DFT results

Q: What does HSE06 give for F2SSeY2 (P2/m) (m/n superlattice, m = 1, n = 1)?
A: The density is 4.450 g/cm³, the mean distance to the nearest neighbour is 2.468 Å, the lattice constant a is 6.782 Å, the lattice constant b is 3.965 Å, the lattice constant c is 9.458 Å and the β of the conventional cell is 106.4 °.

Q: What does r²SCAN give for N2Pb4Se (Cmcm)?
A: The density is 9.726 g/cm³, the mean distance to the nearest neighbour is 2.509 Å, the lattice constant a is 3.858 Å, the lattice constant b is 12.66 Å, the lattice constant c is 13.08 Å and the mean distance from the Pb site to its first shell of neighbours is 2.599 Å.

Task: estimate the r²SCAN+U result for CrCuNi2O6 (P21/m).
Answer: density 5.30 g/cm³, energy above competing phases 94 meV/atom and states at Fermi level 0.04 per eV per atom

Q: What does r²SCAN give for SrV2O5 (Pmmn)?
A: The density is 4.21 g/cm³, the energy above competing phases is 5 meV/atom and the cohesive energy is 6.08 eV/atom.

Q: What does r²SCAN give for Lu2RuAl (P4/mmm)?
A: The density is 10.00 g/cm³, the energy above competing phases is 56 meV/atom, the cohesive energy is 5.15 eV/atom and the states at Fermi level is 0.53 per eV per atom.

Q: What does r²SCAN+rVV10 give for non-crystalline Se0.6Ge0.23Ga0.17 (remark: a learned potential made the glass)?
A: The density is 4.61 g/cm³.

Q: What does r²SCAN+rVV10 give for non-crystalline Zn0.69W0.19Sn0.12O1.5 (remark: a learned potential made the glass)?
A: The density is 6.23 g/cm³.

Q: What does r²SCAN give for NaSr7Ti4V4N16 (Cm)?
A: The density is 4.64 g/cm³, the energy above competing phases is 60 meV/atom, the cohesive energy is 5.39 eV/atom and the states at Fermi level is 0.05 per eV per atom.

Task: estimate the r²SCAN+rVV10 result for S3Si (Cm).
Answer: density 2.16 g/cm³, energy above competing phases 37 meV/atom and cohesive energy 4.04 eV/atom

Q: What does r²SCAN+rVV10 give for non-crystalline Ti0.62Ta0.38O2.19 (remark: a learned potential made the glass)?
A: The density is 5.716 g/cm³, the Young's modulus is 105.786 GPa, the mean coordination of the cations is 5.661, the mean bond length is 1.951 Å and the formation energy is -3.175 eV/atom.

Q: What does r²SCAN+rVV10 give for amorphous Sb28Se62Te10 (remark: a learned potential made the glass)?
A: The density is 5.134 g/cm³, the Young's modulus is 18.420 GPa, the mean bond length is 2.626 Å and the formation energy is -0.097 eV/atom.

Q: What does r²SCAN give for CrMg2O4 (Pbcm)?
A: The density is 3.88 g/cm³, the energy above competing phases is 244 meV/atom and the cohesive energy is 5.03 eV/atom.